Calculated properties

Al2InGaPSb3 in Amm2, No. 38 / DFT-LDA / unit-cell volume: 436.9 Å³ / number of formula units Z: 2
CuIn2AsSe2 in I-4m2, No. 119 / DFT (PBEsol) / unit-cell volume: 305.2 Å³ / number of formula units Z: 2
Cu2ZnGeSe2S2 in Pmn21 / HSE06+D3 / unit-cell volume: 313.4 Å³ / number of atoms in the cell: 16 / volume per atom: 19.59 Å³
Nb2MoCu in P4/mmm / PET-MAD-S 1.6 (machine-learned potential) / unit-cell volume (Z = 1): 63.51 Å³
RbMn3Cr2S8 in C2/m, No. 12 / DFT (PBEsol) / unit-cell volume: 469.2 Å³ / number of formula units Z: 2
La3Pt7B2 in R-3m, No. 166 / DFT (r2SCAN) / unit-cell volume (hexagonal axes, Z = 3): 626.8 Å³
ordered Mg0.5Zn0.5O in P4/mmm, No. 123 / DFT (PBEsol) / unit-cell volume (4 atoms): 38.25 Å³
Sc5Mn in C2/m, No. 12 / DFT (r2SCAN) / unit-cell volume: 277.2 Å³ / number of formula units Z: 2
WCo5 in P-62m, No. 189 / MACE-MPA-0 (machine-learned potential) / unit-cell volume: 68.36 Å³ / number of formula units Z: 1
C18H22N4O4 in P-1 / r²SCAN+rVV10 / unit-cell volume (48 atoms): 414.2 Å³ / volume per atom: 8.630 Å³
Ge3Sn3N8 in R3, No. 146 / DFT (PBE) / unit-cell volume (hexagonal axes): 567.4 Å³ / number of formula units Z: 3 / volume per atom: 13.51 Å³
Al2NP in R3m, No. 160 / DFT (PBEsol) / unit-cell volume (hexagonal axes, Z = 3): 179.3 Å³
Ni3Cu2Pt in C2/m, No. 12 / hybrid DFT (HSE06) (remark: doubtful) / unit-cell volume (Z = 2): 152.0 Å³
Ca3CrN3 in Cmcm / DFT (r2SCAN) / unit-cell volume: 431.8 Å³ / number of formula units Z: 4
ZnGa2S4 (zinc thiogallate) in R-3m, No. 166 / rev-vdW-DF2 / unit-cell volume (hexagonal axes): 429.2 Å³ / number of formula units Z: 3 / volume per atom: 20.44 Å³
Ru5Rh in P-62m, No. 189 / DFT (PBEsol) / unit-cell volume (Z = 1): 80.03 Å³
Nb8W2Mo in C2/m, No. 12 / DFT (r2SCAN) / unit-cell volume: 381.0 Å³ / number of atoms in the cell: 22
Nb3V3Fe2 in R3m, No. 160 / DFT (PBE) / unit-cell volume (hexagonal axes, 24 atoms): 342.1 Å³
La2NBr3 in Ibam / r²SCAN+rVV10 / unit-cell volume (Z = 4): 651.6 Å³
TiV2O4 in P1, No. 1 / DFT (r2SCAN) / unit-cell volume: 214.6 Å³ / number of formula units Z: 3 / volume per atom: 10.22 Å³
Ba2YS3 in C2/m, No. 12 / DFT (PBEsol) / unit-cell volume (Z = 4): 645.6 Å³
CaMoF6 in Fm-3m / vdW-DF-C09 / unit-cell volume: 590.5 Å³ / number of atoms in the cell: 32
Pb3(PO4)2 (lead phosphate) in C2/m, No. 12 / DFT (PBE) / unit-cell volume (26 atoms): 398.6 Å³
zinc blende indium nitride / N12 / unit-cell volume: 123.3 Å³ / number of formula units Z: 4